Simulation summary

formula; space group; theory; energy above the hull (EAH) [meV atom⁻¹]; E_coh [eV per atom]; DOS at EF [per eV per atom]; bare Sommerfeld coefficient [mJ/(mol K²)]; ρ [g/cm³]; ΔEf with SOC [eV per atom]
Ta2Nb8Rh; C2/m; DFT (r2SCAN); 40; 6.72; 0.96; 24.9; 10.39; -0.102